First-principles data

Compound, Symmetry, System, Method, D(E) averaged from about 0.2 eV below to about 0.2 eV above E_F [states/eV per atom]
Sc1 Zn6 Zr2(101̄0) surface, P6/mmm, 6.4-Å-thick slab, r²SCAN+rVV10, 0.867